DFT results

Compound  Symmetry  Functional  Result
SrZn₂Sn₂  P2₁/m, monoclinic  DFT (PBEsol)  volume of the conventional unit cell 237.0 Å³; number of formula units Z 2
MgHf2N3  Pnma  DFT (r2SCAN)  volume of the conventional unit cell 268.8 Å³; number of atoms in the cell 24
LiPt2  Fd-3m  DFT (PBEsol)  volume of the conventional unit cell (Z = 8) 396.0 Å³
HfTiNbN3  P3m1  DFT (PBEsol)  volume of the conventional unit cell (6 atoms) 62.47 Å³; volume per atom 10.41 Å³
Au3Cu  Pm-3m  DFT (r2SCAN)  volume of the conventional unit cell (4 atoms) 64.53 Å³; volume per atom 16.13 Å³
Sr₄Ti₃GeO₁₂  P4/mnc, tetragonal  DFT (r2SCAN)  volume of the conventional unit cell (40 atoms) 467.2 Å³
La₈P₃OSe₄  R-3m, rhombohedral  r²SCAN+rVV10  volume of the conventional unit cell (hexagonal axes, 48 atoms) 1272 Å³
Ti₈Bi₂Sb  C2/m, monoclinic  DFT (r2SCAN)  volume of the conventional unit cell 414.3 Å³; number of atoms in the cell 22
M-type LuTaO₄  C2/c, monoclinic  DFT (PBE)  volume of the conventional unit cell 287.5 Å³; number of formula units Z 4
W₂Sn₂S₅Se₃  Cm, monoclinic  DFT-LDA  volume of the conventional unit cell 513.9 Å³; number of formula units Z 2; volume per atom 21.41 Å³
Ba₂PdP₂  C2/m, monoclinic  r²SCAN+rVV10  volume of the conventional unit cell 529.2 Å³; number of formula units Z 4; volume per atom 26.46 Å³
Co₂NpBr₈  C2/m, monoclinic  r²SCAN+U+rVV10  volume of the conventional unit cell 688.4 Å³; number of atoms in the cell 22
PbTiBr₆  P312, trigonal  SevenNet-l3i5+D3(BJ) (machine-learned potential)  volume of the conventional unit cell (Z = 1) 260.9 Å³
Co5Ir3  Cmmm  DFT (r2SCAN)  volume of the conventional unit cell 200.2 Å³; number of atoms in the cell 16; volume per atom 12.51 Å³
Ca2IrSi  Amm2  rev-vdW-DF2  volume of the conventional unit cell (8 atoms) 190.3 Å³
CuTa3O8  P-62m  DFT (r2SCAN)  volume of the conventional unit cell (12 atoms) 133.8 Å³; volume per atom 11.15 Å³